Calculated properties

formula  space group  method  remark  K/μ  longitudinal speed of sound [km s⁻¹]  transverse sound velocity [km s⁻¹]  Debye velocity [km s⁻¹]  T_D [K]  theoretical minimum κ_L [W/m-K]
Sr2P7I  P2_13, no. 198  r2SCAN+rVV10  -  2.83  3.79  1.86  2.09  214  0.49
Ti2RhIn  P4/mmm  r2SCAN  metallic, and in good metals electrons carry most of the heat  1.87  5.42  3.03  3.37  390  0.96
Nb5Ge3C  P6_3/mcm, no. 193  r2SCAN  metallic, and in good metals electrons carry most of the heat  1.73  6.42  3.67  4.08  488  1.2
Sc3SbTe2  C2/c, no. 15  r2SCAN+rVV10  metallic, and in good metals electrons carry most of the heat  1.81  4.63  2.61  2.91  295  0.64
NiIrTe6  R-3, no. 148  r2SCAN  metallic, and in good metals electrons carry most of the heat  3.47  3.39  1.55  1.74  178  0.43
ZnInAlTeSe3  P1, no. 1  r2SCAN+rVV10  -  1.86  3.72  2.08  2.31  230  0.49
Ti2V2Mo3  C2/m, no. 12  r2SCAN  metallic, and in good metals electrons carry most of the heat  2.77  5.74  2.83  3.18  381  1.0
Y3InSe6  Cmc2_1, no. 36  r2SCAN+rVV10  -  2.11  4.22  2.27  2.54  253  0.55
Cu2InF8  C2/m  r2SCAN  metallic, and in good metals electrons carry most of the heat  2.54  4.96  2.52  2.82  366  1.1
BaSnTeO6  P-31c  r2SCAN  -  2.27  5.18  2.73  3.05  361  0.94
BiRhS2  R-3m, no. 166  r2SCAN  metallic, and in good metals electrons carry most of the heat  3.80  4.14  1.83  2.06  220  0.56
Cu2HgO4  I4_1/a, no. 88  r2SCAN  -  3.27  4.88  2.27  2.56  342  1.1